First-principles data

DFT-HSE06 run on Hg3MoTe2F6 (C2/m) finished: magnitude of the largest Mo magnetic moment within atomic spheres = 1.09 μ_B
DFT-HSE06 run on Ni2Mn3O8 (Pmn21) finished: magnitude of the largest Mn magnetic moment within atomic spheres = 2.62 μ_B, magnitude of the largest Ni magnetic moment within atomic spheres = 1.70 μ_B, magnitude of the largest O magnetic moment within atomic spheres = 0.11 μ_B
DFT-HSE06 run on PbNiTeO6 (P-31c) finished: magnitude of the largest Ni magnetic moment within atomic spheres = 1.77 μ_B
DFT-HSE06 run on Cr3Nb6O11 (P-3m1) finished: magnitude of the largest Cr magnetic moment within atomic spheres = 3.01 μ_B
DFT-HSE06 run on cubic perovskite RbCoF3 finished: magnitude of the largest Co magnetic moment within atomic spheres = 2.66 μ_B; vs observed: RbCoF3 (phase not stated): ordered moment 3 μB (for Co, 4.2 K)
DFT-HSE06 run on Sr7CaIr2O12 (R32) finished: magnitude of the largest Ir magnetic moment within atomic spheres = 0.51 μ_B
DFT-HSE06 run on SnV3O9 (Cc) finished: magnitude of the largest V magnetic moment within atomic spheres = 0.63 μ_B
DFT-HSE06 run on CsPb2VBr8 (P-1) finished: magnitude of the largest V magnetic moment within atomic spheres = 1.83 μ_B